Simulation summary

Task: estimate the r²SCAN result for chalcopyrite-type zinc tin diphosphide.
Answer: net moment 0.00 μB/formula unit

Task: estimate the r²SCAN result for MnCrB₂ (Amm2).
Answer: net moment 0.00 μB/formula unit